First-principles data

Formula, Space group, Theory, Result
Zn₄PtPd₃, "Pmmm, orthorhombic", r2SCAN meta-GGA, cell volume (8 atoms) 111.8 Å³
Ta₃SiBi₂, "Cm, monoclinic", r2SCAN+rVV10, volume of the unit cell 3308 Å³; number of formula units Z 24
α-GeSe, -, r2SCAN meta-GGA, unit-cell volume (Z = 4) 198.2 Å³
CuBa₂O₂Br, "R-3m, rhombohedral", PET-OMAD-S (machine-learned potential), "unit cell volume (hexagonal axes, Z = 3) 459.2 Å³"
InCuO₂, "P6₃/mmc, hexagonal", r2SCAN meta-GGA, unit cell volume 109.7 Å³; number of atoms in the cell 8
AuCuF₄, "C2/m, monoclinic", rVV10, unit cell volume 168.0 Å³; number of atoms in the cell 12; volume per atom 14.00 Å³
BaSn4, Cmcm, r2SCAN meta-GGA, cell volume 613.6 Å³; number of formula units Z 4
Al₄Ca, "I4/mmm, tetragonal", r2SCAN meta-GGA, conventional cell volume (Z = 2) 209.6 Å³
Nb, Fd-3m, GFN1-xTB (tight binding), unit cell volume 501.6 Å³; number of atoms in the cell 24; volume per atom 20.90 Å³
TaW2N5, Pbca, r2SCAN meta-GGA, cell volume V 675.8 Å³; number of formula units Z 8; volume per atom 10.56 Å³
RuNb₂TiN₂, "Imm2, orthorhombic", HISS, cell volume V (Z = 2) 144.9 Å³
SrRu2Mn2O9, Cmcm, PBE+U, conventional cell volume 778.4 Å³; number of atoms in the cell 56; volume per atom 13.90 Å³